{"compound": "KTl2OsCl8", "space_group": "P2/m", "method": "r2SCAN+rVV10", "net magnetic moment [μB/atom]": 0.00}
{"compound": "Ca2AlF8", "space_group": "C2/m", "method": "r2SCAN", "elastic constant (C46) [GPa]": 14.4}
{"compound": "L12 Pd₃Cr", "method": "HSE06", "remark": "not the ground state", "lowest optical phonon at the zone centre (negative if imaginary) [cm⁻¹]": 133.7}
{"compound": "Sc₈C₄N", "space_group": "R-3m", "system": "(10-11) face, terminated by a half-occupied layer of Sc over 2 C, 4 Sc and C₂N", "method": "r2SCAN", "work function [eV]": 3.00}
{"compound": "Co3PtPd", "space_group": "R3m", "system": "(11-20) surface, 6.6 Å film", "method": "PBEsol", "density of states within about 0.2 eV of the Fermi level [states/eV per atom]": 1.132, "spin polarisation near the Fermi level [%]": -63.79, "largest spin moment on one atom [μB]": 2.047}
{"compound": "RhNi", "space_group": "C2/m", "method": "r2SCAN", "unscreened plasma energy of free electrons [eV]": 6.01, "least unscreened plasma energy over polarisations [eV]": 4.97, "lowest plasmon [eV]": 23.88, "plasmonic quality −ε1/ε2 at 633 nm": 0.64, "sunlight absorbed by an opaque piece [%]": 25, "daylight through a 10 nm film [%]": 14}
{"compound": "InGeWO₆", "space_group": "P4₂nm", "method": "r2SCAN+U", "vibrational free energy (50 K) [meV/atom]": 73, "vibrational free energy (100 K) [meV/atom]": 72, "vibrational free energy (200 K) [meV/atom]": 64, "vibrational free energy (298 K) [meV/atom]": 50, "vibrational free energy (600 K) [meV/atom]": -28, "vibrational free energy (1000 K) [meV/atom]": -187}
{"compound": "amorphous Mg0.8Ta0.2O1.3 on SiGe3", "method": "dielectric-dependent PBE0", "remark": "a learned potential made the glass; this method failed its lab check", "calculated insulator gap [eV]": 6.138}
{"compound": "BeCu₂SiS₄", "space_group": "I-42m", "method": "r2SCAN", "lattice thermal conductivity along a at 300 K by the Boltzmann equation in r2SCAN [W/(m K)]": 10.42, "lattice thermal conductivity along b at 300 K by the Boltzmann equation in r2SCAN [W/(m K)]": 10.42, "lattice thermal conductivity along c at 300 K by the Boltzmann equation in r2SCAN [W/(m K)]": 9.34, "free path beyond which half of the heat is carried at 300 K by the Boltzmann equation in r2SCAN [nm]": 127.1, "mean lattice thermal conductivity with one isotope of each element at 300 K by the Boltzmann equation in r2SCAN [W/(m K)]": 10.16, "share of the heat-carrying phonons' scattering that is by four-phonon collisions at 300 K by the Boltzmann equation in r2SCAN [%]": 11.3}
{"compound": "In₄MnAs₅", "space_group": "I-4", "system": "(120) face, slab: large", "method": "RPBE", "adsorption energy of H by RPBE [eV]": 0.51, "adsorption energy of CO by RPBE [eV]": -0.44, "adsorption energy of H less that of CO by RPBE [eV]": 0.95}
{"compound": "InNi₂Zr₂Sb", "space_group": "Pm", "method": "r2SCAN", "energy above hull [meV/atom]": 18, "cohesive energy [eV/atom]": 4.97, "density [g/cm³]": 7.80, "formation energy with spin-orbit coupling [eV/atom]": -0.703}
{"compound": "PtCd₁₅Hg₁₆O₁₆Se₁₆", "space_group": "P1", "method": "r2SCAN", "formation energy [eV/atom]": -0.59}
{"compound": "C₄H₄N₈O₂", "space_group": "P2₁/c", "system": "under an applied pressure of 3 GPa", "method": "r2SCAN+D3(BJ)", "remark": "without LO-TO splitting", "highest zone-center phonon frequency [cm-1]": 3367}
{"compound": "wurtzite GaN", "space_group": "P6₃mc", "system": "As_N-Be_Ga associate", "method": "HSE06", "remark": "As_N–Be_Ga can rearrange into a lower defect", "binding energy (positive if they attract) (As_N(+1) + Be_Ga(0) + h⁺ → As_N–Be_Ga(+2)) [eV]": 2.13, "binding energy (positive if they attract) (As_N(+1) + Be_Ga(0) → As_N–Be_Ga(+1)) [eV]": 1.83, "binding energy (positive if they attract) (As_N(0) + Be_Ga(0) → As_N–Be_Ga(0)) [eV]": 1.49, "binding energy (positive if they attract) (As_N(0) + Be_Ga(-1) → As_N–Be_Ga(-1)) [eV]": 0.51}
{"compound": "Ba2TiS4", "space_group": "P21/m", "method": "r2SCAN+rVV10", "nearest neighbours (Ti–S) [Å]": 2.23, "nearest neighbours (Ba–S) [Å]": 3.13}
{"compound": "CaCl2", "space_group": "Pbcn", "method": "r2SCAN", "bulk modulus [GPa]": 32}